Computed values

1. Mg3Zn3Se2Te4 (space group P3m1, trigonal): DFT-LDA computed lowest direct band-gap energy E_dir 1.405 eV
2. MoO2Cl2 (space group Cc, monoclinic): B1WC computed lowest direct band-gap energy E_dir 3.245 eV
3. YScIn2N4 (space group R-3m): DSH computed lowest direct band-gap energy E_dir 3.180 eV
4. YBrClI (space group P-1, triclinic), ε_[010] = +0.5%, uniaxial: RS-DDH computed lowest direct band-gap energy E_dir 4.273 eV
5. BaPtSO6 (space group P312, trigonal): DD-r2SCANH computed lowest direct band-gap energy E_dir 4.670 eV
6. GeC (space group R-3m, rhombohedral), biaxially strained by -1.5% in the (10-10) plane: hybrid DFT (HSE06) computed lowest direct band-gap energy E_dir 2.635 eV
7. ordered Ga0.75Al0.25Sb0.25As0.75 (space group Pm, monoclinic): HISS computed lowest direct band-gap energy E_dir 1.226 eV
8. CdHg2STe2 (space group P3m1, trigonal), lattice fixed to that of MgHg2STe2: r2SCAN0 computed lowest direct band-gap energy E_dir 1.025 eV